DFT results

* Rb$_{4}$SSe (P4/mmm), (001)-plane biaxial strain: +0.5%: GAM volume 43 Å³/atom
* Pt$_{4}$Ni$_{5}$ (I4/mmm), (001)-plane biaxial strain: +0.8%: PBEsol magnetic moment 0.5 μB/atom
* Mg$_{2}$AsN$_{3}$ (Cmc2$_{1}$): r2SCAN + SOC valence spin splitting 0.00 meV, conduction spin splitting 0.00 meV
* Rb$_{5}$CmO$_{4}$ (Pmmn): r2SCAN+rVV10 nearest neighbours (Cm–O) 2.21 Å, nearest neighbours (Rb–O) 2.78 Å
* Ba$_{3}$Y$_{2}$O$_{6}$(001) (I4/mmm): band alignment in G0W0 (on r2SCAN's bands) (remark: edges about 0.4 eV higher on a face of like energy) surface ionisation energy by G0W0 at the most stable face 5.56 eV, surface electron affinity by G0W0 at the most stable face 1.18 eV
* Ba$_{3}$ScAs$_{3}$ (P2$_{1}$/c): r2SCAN+rVV10 hole mass (at 3° from a) 2.6 m_e, hole mass (along b) 2.7 m_e, hole mass (at 3° from the normal to the ab plane) 9.1 m_e
* MgHgZnS3 (Imm2), (010) surface, 6.0 Å film: PET-OMat-S (machine-learned potential) surface energy 0.4 J/m2
* Mg3Sn2O7 (Cmc21), holes: r2SCAN + SOC (remark: The holes are so heavy that they may hop rather than move in bands, which the calculation assumes) Seebeck coefficient at 300 K (doping 1e+18 per cm³) 783 μV/K, Seebeck coefficient at 300 K (doping 1e+19 per cm³) 585 μV/K, Seebeck coefficient at 300 K (doping 1e+20 per cm³) 387 μV/K, Seebeck coefficient at 300 K (doping 1e+21 per cm³) 196 μV/K
* CdGaIO$_{6}$ (P$\bar{3}$1c): r2SCAN quadrupole coupling size (O) 8.45 MHz, highest NQR line (O) 2.37 MHz
* BaMgO$_{2}$ (Cmcm), Cl-for-O substitution (Cl$_{O}$), growth environment most conducive to this defect, lattice site 4c (0, 0.69, 0.25): r2SCAN with HSE06 band edges (remark: further charges may be stable) formation energy with Fermi level at valence band top (charge +1) -2.00 eV, formation energy with Fermi level at valence band top (charge 0) 2.65 eV
* Mg2NiPd (Fm-3m): PET-OMat-S (machine-learned potential) lowest optical phonon at the zone centre (negative if imaginary) 126.2 cm⁻¹
* BaCa2(CO3)2F2 (Cmcm), K on Ba's site, in the growth that favours it most: r2SCAN with HSE06 band edges (remark: further charges may be stable) formation energy with Fermi level at valence band top (charge 0) 1.09 eV, formation energy with Fermi level at valence band top (charge -1) 2.71 eV
* MgLa$_{3}$N (Pm$\bar{3}$m): MACE-MPA-0 (machine-learned potential) lowest optical phonon at the zone centre (negative if imaginary) 41.07 cm⁻¹
* ThBe13 (Fm-3c): r2SCAN field gradient Vzz (Th) 0.00 ×10²¹ V/m²
* BaSrCaSeO$_{6}$ (F$\bar{4}$3m), conduction-band electrons: HSE06 + SOC highest power factor over relaxation time (with a coefficient of at least 100 microvolt per K, 300 K) 2.9 ×10¹⁰ W/(m K² s), highest power factor over relaxation time (with a coefficient of at least 100 microvolt per K, 600 K) 8.0 ×10¹⁰ W/(m K² s)
* orthorhombic Y$_{4}$C$_{5}$(010)/hexagonal TaSi$_{2}$(10$\bar{1}$0) interface: r2SCAN+rVV10 work of separation 3.28 J/m², shortest distance across 1.89 Å, contact potential -0.98 eV
* BaCaRu2Ge2 (P4mm): r2SCAN states at the Fermi level per eV per atom of its element (Ba 5d) 0.56, states at the Fermi level per eV per atom of its element (Ca 3d) 0.18, states at the Fermi level per eV per atom of its element (Ru 4d) 0.49, states at the Fermi level per eV per atom of its element (Ge 4s) 0.019, states at the Fermi level per eV per atom of its element (Ge 4p) 0.24
* face-centered cubic Au(111)/trigonal SrMg$_{2}$As$_{2}$(0001) interface: r2SCAN+rVV10 (remark: this method failed a lab check: work of separation) work of separation 1.37 J/m²
* LaZrZnCd (I4/mmm): PBEsol density of states within about 0.2 eV of the Fermi level 0.916 states/eV per atom, shear modulus (Hill average) 22.20 GPa, Young's modulus (Hill average) 60.50 GPa, elastic constant C11 121.3 GPa, elastic constant C12 25.01 GPa, elastic constant C13 69.77 GPa
* CaYAuGe (F$\bar{4}$3m): AM05 density of states within about 0.4 eV of the Fermi level 0.363 states/eV per atom
* Ca$_{3}$Au$_{2}$Ga$_{7}$ (R$\bar{3}$m): r2SCAN states at the Fermi level per eV per atom of its element (Ca 3d) 0.36, states at the Fermi level per eV per atom of its element (Au 5d) 0.077, states at the Fermi level per eV per atom of its element (Ga 4s) 0.062, states at the Fermi level per eV per atom of its element (Ga 4p) 0.31
* Sc$_{5}$CoPd$_{4}$ (P4/mmm): r2SCAN + SOC magnetic anisotropy constant -0.013 MJ/m³, magnetic anisotropy energy -0.015 meV per magnetic atom
* Ag$_{2}$Au$_{4}$Sn (Cmmm): r2SCAN permittivity at 633 nm (ε1) -17, permittivity at 633 nm (ε2) 12
* Rh$_{2}$IrO$_{6}$ (Pnnm): r2SCAN absorption of a small sphere in water (400 to 700 nm) 15 μm²/μm³, absorption of a small sphere in water (700 to 1350 nm) 9.9 μm²/μm³
* Ba(O$_{2}$)$_{2}$ (P2$_{1}$/c): HSE06 electronic permittivity 2.61, refractive index 1.62, birefringence 0.173, reflectance below the gap 0.055, electronic polarisability 7.08 Å³ per formula unit
* Ca$_{3}$PbTi$_{4}$O$_{12}$ (Pm): r2SCAN energy above hull 19 meV/atom, cohesive energy 6.30 eV/atom, density 5.13 g/cm³, formation energy with spin-orbit coupling -3.186 eV/atom
* cubic SrO(100)/polar orthorhombic ZrO$_{2}$(100) interface: r2SCAN+rVV10 work of separation 1.31 J/m², shortest distance across 2.18 Å, interface dipole -3.01 eV
* BaGeV$_{2}$O$_{8}$ (C2/m): r2SCAN electron Frohlich coupling 6.79, hole Frohlich coupling 5.69, mean longitudinal polar phonon 51 meV
* Sr$_{6}$RhAg$_{2}$ (P2$_{1}$/c): r2SCAN electrons per atom (filled shells, Rh 4d) 9.2, band centre from the Fermi level (filled shells, Rh 4d) -1.83 eV, electrons per atom (filled shells, Ag 4d) 9.9, band centre from the Fermi level (filled shells, Ag 4d) -4.92 eV
* BaGe$_{2}$O$_{5}$ (Cmce), O vacancy (V$_{O}$), 8e site (0.25, 0.25, 0.25): r2SCAN with HSE06 band edges unpaired electrons (charge +2) 0.00, unpaired electrons (charge +1) 1, unpaired electrons (charge 0) 0.00
* Bi$_{2}$Se$_{2}$S (R$\bar{3}$m): phonons at Γ and the response to a field (r2SCAN+D4) static permittivity, as AMSET was given it 56.0, polar phonon's effective energy 25 meV
* BaIn$_{2}$ (Imma): r2SCAN + SOC (remark: The undoped crystal's own electrons and holes change the coefficient by 10 μV/K or more up to 10²¹ per cm³ at 300 K, up to 10²¹ at 600 K and up to 10²¹ at 900 K, and the second set's often at heavier doping and lower temperature too. Those values hang on the overlap, and on giving electrons and holes the same relaxation time. r2SCAN can close a real gap. HSE06 gives these bands no gap) undoped Seebeck coefficient (c, 300 K) 17 μV/K, undoped Seebeck coefficient (c, 600 K) 28 μV/K, undoped Seebeck coefficient (c, 900 K) 31 μV/K